compound  symmetry  method  result
MnFe<sub>3</sub>  Cmmm, #65  DFT-PBE  unit cell volume 90.06 Å³; number of formula units Z 2; volume per atom 11.26 Å³
Ba<sub>2</sub>GaO<sub>3</sub>  P2<sub>1</sub>, #4  DFT (r2SCAN)  unit cell volume 481.0 Å³; number of atoms in the cell 24